Calculated properties

Calculations on Sr3Ge2O7 (space group I4/mmm) (temperature: 300, mass of: Ge, mass: 47.9) with Boltzmann equation in r²SCAN, with Ge's mass set to 47.9 yield a r2SCAN Boltzmann-transport lattice thermal conductivity κ_lat at room temperature, averaged over x, y and z, with the mass of one element artificially changed of 8.20 W/(m·K), a largest principal value of the r2SCAN BTE lattice thermal conductivity tensor at room temperature with the mass of one element artificially altered of 9.61 W/(m·K), a minimum over directions of the lattice thermal conductivity κ_l at room temperature from r2SCAN Boltzmann transport with mass substitution on one element of 5.37 W/(m·K), a ratio of maximum to minimum directional lattice thermal conductivity at room temperature from the Boltzmann transport equation with r2SCAN and an altered atomic mass for one element of 1.79, a κ_lat (avg., isotopically pure, 300 K, r2SCAN-BTE, mass of one element modified) of 8.24 W/(m·K) and a r²SCAN BTE mode-averaged phonon linewidth normalized by frequency at room temperature with mass substitution on one element of 2.42 %.
With Boltzmann equation in r²SCAN, with B's mass set to 24, we obtain for B4As3P (space group P-43m) (temperature: 300, mass of: B, mass: 24.0) a r2SCAN Boltzmann-transport lattice thermal conductivity κ_lat at room temperature, averaged over x, y and z, with the mass of one element artificially changed of 169.81 W/(m·K), a largest principal value of the r2SCAN BTE lattice thermal conductivity tensor at room temperature with the mass of one element artificially altered of 169.81 W/(m·K), a minimum over directions of the lattice thermal conductivity κ_l at room temperature from r2SCAN Boltzmann transport with mass substitution on one element of 169.81 W/(m·K), a ratio of maximum to minimum directional lattice thermal conductivity at room temperature from the Boltzmann transport equation with r2SCAN and an altered atomic mass for one element of 1.00, a κ_lat (avg., isotopically pure, 300 K, r2SCAN-BTE, mass of one element modified) of 183.34 W/(m·K) and a r²SCAN BTE mode-averaged phonon linewidth normalized by frequency at room temperature with mass substitution on one element of 0.14 %.
With Boltzmann equation in r²SCAN+rVV10, with O's mass set to 79, we obtain for HgCdO2 (space group C2/m, no. 12) (temperature: 300, mass of: O, mass: 79.0) a r2SCAN Boltzmann-transport lattice thermal conductivity κ_lat at room temperature, averaged over x, y and z, with the mass of one element artificially changed of 5.99 W/(m·K), a largest principal value of the r2SCAN BTE lattice thermal conductivity tensor at room temperature with the mass of one element artificially altered of 8.22 W/(m·K), a minimum over directions of the lattice thermal conductivity κ_l at room temperature from r2SCAN Boltzmann transport with mass substitution on one element of 3.77 W/(m·K), a ratio of maximum to minimum directional lattice thermal conductivity at room temperature from the Boltzmann transport equation with r2SCAN and an altered atomic mass for one element of 2.18, a κ_lat (avg., isotopically pure, 300 K, r2SCAN-BTE, mass of one element modified) of 6.02 W/(m·K) and a r²SCAN BTE mode-averaged phonon linewidth normalized by frequency at room temperature with mass substitution on one element of 2.11 %.
Calculations on LiYSiO4 (space group P21/c, no. 14) (temperature: 300, mass of: Li, mass: 39.0) with Boltzmann equation in r²SCAN, with Li's mass set to 39 yield a r2SCAN Boltzmann-transport lattice thermal conductivity κ_lat at room temperature, averaged over x, y and z, with the mass of one element artificially changed of 4.74 W/(m·K), a largest principal value of the r2SCAN BTE lattice thermal conductivity tensor at room temperature with the mass of one element artificially altered of 5.25 W/(m·K), a minimum over directions of the lattice thermal conductivity κ_l at room temperature from r2SCAN Boltzmann transport with mass substitution on one element of 3.92 W/(m·K), a ratio of maximum to minimum directional lattice thermal conductivity at room temperature from the Boltzmann transport equation with r2SCAN and an altered atomic mass for one element of 1.34, a κ_lat (avg., isotopically pure, 300 K, r2SCAN-BTE, mass of one element modified) of 4.79 W/(m·K) and a r²SCAN BTE mode-averaged phonon linewidth normalized by frequency at room temperature with mass substitution on one element of 2.35 %.
With Boltzmann equation in r²SCAN, with Ge's mass set to 118.7, we obtain for HfGeO4 (space group Cmmm) (temperature: 300, mass of: Ge, mass: 118.7) a r2SCAN Boltzmann-transport lattice thermal conductivity κ_lat at room temperature, averaged over x, y and z, with the mass of one element artificially changed of 19.60 W/(m·K), a largest principal value of the r2SCAN BTE lattice thermal conductivity tensor at room temperature with the mass of one element artificially altered of 23.01 W/(m·K), a minimum over directions of the lattice thermal conductivity κ_l at room temperature from r2SCAN Boltzmann transport with mass substitution on one element of 15.55 W/(m·K), a ratio of maximum to minimum directional lattice thermal conductivity at room temperature from the Boltzmann transport equation with r2SCAN and an altered atomic mass for one element of 1.48, a κ_lat (avg., isotopically pure, 300 K, r2SCAN-BTE, mass of one element modified) of 19.86 W/(m·K) and a r²SCAN BTE mode-averaged phonon linewidth normalized by frequency at room temperature with mass substitution on one element of 1.98 %.
With Boltzmann equation in r²SCAN+rVV10, with Ge's mass set to 28.1, we obtain for Cu2ZnGeTe4 (space group I-4, no. 82) (temperature: 300, mass of: Ge, mass: 28.1) (remark: without scattering by electrons) a r2SCAN Boltzmann-transport lattice thermal conductivity κ_lat at room temperature, averaged over x, y and z, with the mass of one element artificially changed of 9.86 W/(m·K), a largest principal value of the r2SCAN BTE lattice thermal conductivity tensor at room temperature with the mass of one element artificially altered of 10.08 W/(m·K), a minimum over directions of the lattice thermal conductivity κ_l at room temperature from r2SCAN Boltzmann transport with mass substitution on one element of 9.41 W/(m·K), a ratio of maximum to minimum directional lattice thermal conductivity at room temperature from the Boltzmann transport equation with r2SCAN and an altered atomic mass for one element of 1.07, a κ_lat (avg., isotopically pure, 300 K, r2SCAN-BTE, mass of one element modified) of 10.12 W/(m·K) and an a-axis lattice thermal conductivity κ_lat at room temperature with mass substitution on one element (r2SCAN, phonon BTE) of 10.08 W/(m·K).
Calculations on BaYbHf2O6 (space group Pmn21) (temperature: 300, mass of: Yb, mass: 40.0) with Boltzmann equation in r²SCAN, with Yb's mass set to 40 yield a r2SCAN Boltzmann-transport lattice thermal conductivity κ_lat at room temperature, averaged over x, y and z, with the mass of one element artificially changed of 3.98 W/(m·K), a largest principal value of the r2SCAN BTE lattice thermal conductivity tensor at room temperature with the mass of one element artificially altered of 4.14 W/(m·K), a minimum over directions of the lattice thermal conductivity κ_l at room temperature from r2SCAN Boltzmann transport with mass substitution on one element of 3.87 W/(m·K), a ratio of maximum to minimum directional lattice thermal conductivity at room temperature from the Boltzmann transport equation with r2SCAN and an altered atomic mass for one element of 1.07, a κ_lat (avg., isotopically pure, 300 K, r2SCAN-BTE, mass of one element modified) of 4.00 W/(m·K) and a r²SCAN BTE mode-averaged phonon linewidth normalized by frequency at room temperature with mass substitution on one element of 2.61 %.